Calculated properties

Formula & Symmetry & Case & Theory & Result \\
\hline
CsRbAgSb & P2$_{1}$/m & V$_{Cs}^{0}$, calculated in a cell of 32 atoms & r2SCAN+D4 & net spin moment of the cell 1 μB; largest spin moment on one atom 0.080 μB \\
MgCdZn3Te5 & R3m & - & DD-RSH-CAM & computed smallest direct gap 2.341 eV \\